First-principles data

MgAg₂GeSe₄ (space group I4̄, tetragonal) by r2SCAN+rVV10 shifted to the HSE06 gap => static index of refraction (electronic only) 2.61, optical permittivity ε_opt 6.79, refractive index at a wavelength of 589 nm 2.98, birefringence Δn at long wavelengths 0.031, birefringence value (Δn) at λ = 589 nm 0.096, photon energy hν at the 1 per micron onset of direct absorption 1.72 eV